Q: What does HSEsol give for Pb7ZnSn24Te32 [R3m]?
A: The unit cell volume (hexagonal axes, 192 atoms) is 6081 Å³.

Task: estimate the DFT (r2SCAN) result for LaMoO₅ [P2₁/c, #14].
Answer: conventional cell volume (Z = 4) 458.9 Å³ and volume per atom 16.39 Å³

Q: What does r2SCAN+rVV10 give for GeIn₂Te₄ [C2/m, #12]?
A: The unit cell volume is 422.1 Å³, the number of formula units Z is 2 and the volume per atom is 30.15 Å³.

Q: What does DFT-PBEsol give for Ga₇PAs₆ [R3m, #160]?
A: The unit-cell volume (hexagonal axes) is 936.4 Å³, the number of atoms in the cell is 42 and the volume per atom is 22.30 Å³.

Task: estimate the vdW-DF-cx result for LiAuS [Cmcm].
Answer: volume of the conventional unit cell 229.8 Å³ and number of atoms in the cell 12

Q: What does DFT-PBEsol give for CsPN₂ [Fd3̄m, #227]?
A: The cell volume (Z = 8) is 438.4 Å³.

Q: What does WC give for calcium fluoride [Fm3̄m, #225]?
A: The volume of the unit cell is 159.5 Å³, the number of atoms in the cell is 12 and the volume per atom is 13.29 Å³.

Task: estimate the PET-OMat-S (machine-learned potential) result for IrGe₂ [I4/mcm, #140].
Answer: cell volume (12 atoms) 196.3 Å³

Q: What does DFT (r2SCAN) give for ScAlN2 [Pmc21]?
A: The unit-cell volume is 97.12 Å³, the number of atoms in the cell is 8 and the volume per atom is 12.14 Å³.

Task: estimate the PET-MAD-S 1.6 (machine-learned potential) result for Ti2WMoC4 [C2/m].
Answer: cell volume 163.4 Å³ and number of atoms in the cell 16

Q: What does DFT (r2SCAN) give for Mg₂AlGa₃Ge₂N₈ [Cm, #8]?
A: The cell volume V is 369.1 Å³ and the number of formula units Z is 2.

Q: What does HSE06+D3 give for C₂CdN₂ [P4₂/mnm, #136]?
A: The volume of the conventional unit cell is 192.7 Å³ and the number of atoms in the cell is 10.

Q: What does r2SCAN+rVV10 give for ZnSbBr4 [P-42c]?
A: The volume of the unit cell is 375.0 Å³ and the number of atoms in the cell is 12.

Q: What does r2SCAN+rVV10 give for Pb6La2HfSn2Te13 [P-1]?
A: The cell volume is 855.1 Å³, the number of formula units Z is 1 and the volume per atom is 35.63 Å³.

Task: estimate the PET-MAD-S 1.6 (machine-learned potential) result for CdGaSbTe [R3m].
Answer: volume of the conventional unit cell (hexagonal axes, Z = 3) 384.2 Å³ and volume per atom 32.01 Å³

Task: estimate the r2SCAN+rVV10 result for Sc₃₃As₈S₃₂ [C2/m, #12].
Answer: unit cell volume (Z = 2) 2913 Å³

Q: What does DFT (r2SCAN) give for BaMo2O6 [P-1]?
A: The conventional cell volume is 788.9 Å³ and the number of atoms in the cell is 54.

Task: estimate the SevenNet-l3i5 (machine-learned potential) result for VCoNiSi3 [R3m].
Answer: unit-cell volume (hexagonal axes, 18 atoms) 241.4 Å³

Q: What does DFT (r2SCAN) give for Zn₂Hg₂Se₃S [Pm, #6]?
A: The unit-cell volume (8 atoms) is 200.6 Å³.

Task: estimate the PET-OMAD-S (machine-learned potential) result for Ag₂GaAlS₄ [I4̄, #82].
Answer: cell volume (16 atoms) 333.1 Å³

Q: What does r2SCAN+rVV10 give for SrNiMnZn [R3m, #160]?
A: The cell volume (hexagonal axes) is 254.7 Å³ and the number of formula units Z is 3.

Q: What does r2SCANh give for Sn₇WO₁₆ [R3̄, #148]?
A: The cell volume V (hexagonal axes, 72 atoms) is 785.5 Å³ and the volume per atom is 10.91 Å³.

Task: estimate the DFT-PBEsol result for PdCuSn6 [P-1].
Answer: volume of the unit cell (Z = 1) 186.7 Å³ and volume per atom 23.33 Å³

Q: What does PET-OMat-S (machine-learned potential) give for Zr₂Ti₂CuAg [Pm, #6]?
A: The volume of the conventional unit cell is 110.9 Å³ and the number of formula units Z is 1.